DFT results

Pt2Te3S (C2/m) by r2SCAN+rVV10 => elastic constant C46 -12.7 GPa
Er3Ru4Ge13 (Pm-3n) by r2SCAN (remark: metallic, and in good metals electrons carry most of the heat) => B/G 2.00, longitudinal sound velocity vL 4.88 km s⁻¹, transverse acoustic velocity 2.67 km s⁻¹, Debye-averaged speed of sound 2.98 km s⁻¹, Debye temperature θD 339 K, minimum lattice contribution to the thermal conductivity 0.83 W/m-K
MgCdZn2Te4 (P-4m2, tetragonal) by PBEsol (remark: doubtful) => static εr 10.7
HfGeTe (P4/nmm, tetragonal), valence-band holes by r2SCAN with spin–orbit coupling (remark: The undoped crystal's own electrons and holes change the coefficient by 10 μV/K or more up to 10²¹ per cm³ at 300 K, up to 10²¹ at 600 K and up to 10²¹ at 900 K, and the second set's often at heavier doping and lower temperature too. Those values, of which some even have their sign reversed, hang on the overlap, and on giving electrons and holes the same relaxation time. r2SCAN can close a real gap. HSE06 gives these bands no gap) => Seebeck coefficient at 600 K and a carrier concentration of 1e+18 cm⁻³ -5 μV/K, Seebeck coefficient at 600 K and a carrier concentration of 1e+19 cm⁻³ -5 μV/K
MgOs2O6 (C2/m, monoclinic) by r2SCAN => mean atomic volume 10.6 Å³/atom
Y3InTe6(110) slab (Cmc21, orthorhombic) by r2SCAN => surface formation energy 0.34 J m-2
Cd2ZnTe3 (Cc, monoclinic), Te-on-Zn antisite defect (Te_Zn) by DD-RSH-CAM => (+2/+1) charge transition level above the VBM 0.30 eV, (+2/+1) charge transition level below the CBM 1.89 eV, (+1/0) charge transition level above the VBM 0.72 eV, (+1/0) charge transition level below the CBM 1.46 eV, (0/-1) charge transition level above the VBM 1.56 eV, (0/-1) charge transition level below the CBM 0.62 eV
SrCa2SbN (P4/mmm) by r2SCAN => rms vibrational amplitude of strontium along a single axis at T = 0 K 0.042 Å, rms vibrational amplitude of calcium along a single axis at T = 0 K 0.055 Å, rms vibrational amplitude of antimony along a single axis at T = 0 K 0.041 Å, rms vibrational amplitude of nitrogen along a single axis at T = 0 K 0.060 Å
Nb2SbO7F (Cmmm, orthorhombic), valence-band holes by HSE06 with spin–orbit coupling => Seebeck coefficient at room temperature and a carrier concentration of 1e+18 cm⁻³ 685 μV/K, Seebeck coefficient at room temperature and a carrier concentration of 1e+19 cm⁻³ 487 μV/K, Seebeck coefficient at room temperature and a carrier concentration of 1e+20 cm⁻³ 291 μV/K, Seebeck coefficient at room temperature and a carrier concentration of 1e+21 cm⁻³ 110 μV/K
Y12Cu6Bi (Im-3, cubic) by r2SCAN => E_f -0.25 eV/atom
BaZrSi2O7 (C2, monoclinic) by PBEsol => Debye characteristic temperature from elastic data 504.1 K
SrCa3O4 (Pm-3m), Li on Sr's site by r2SCAN with HSE06 band edges (remark: further charges may be stable) => number of singly occupied orbitals in the 0 charge state 1, number of singly occupied orbitals in the -1 charge state 0.00
Li3Ti3V5Co8Ge8 (R3m, rhombohedral) by r2SCAN => mean atomic volume 13.0 Å³/atom
C15H11BrO (P-1, triclinic) by r2SCAN+rVV10 => E_above_hull 209 meV/atom, atomisation energy per atom 5.23 eV/atom, density 1.68 g/cm³
orthorhombic dibarium pyrophosphate, T = 300 K by r2SCAN => intragranular κ_lat along the a axis (grain size 100 nm) 1.2 W/m-K, b-axis lattice thermal conductivity of a single 100 nm grain 1.3 W/m-K, lattice thermal conductivity along the c axis within a single 100 nm grain 0.89 W/m-K
Rb2Pt3S4 (Fmmm, orthorhombic), P-for-S substitution (P_S) by r2SCAN+rVV10 with HSE06 band edges => (+1/0) charge transition level above the VBM 0.41 eV, (+1/0) charge transition level below the CBM 1.96 eV, (0/-1) charge transition level above the VBM 0.91 eV, (0/-1) charge transition level below the CBM 1.45 eV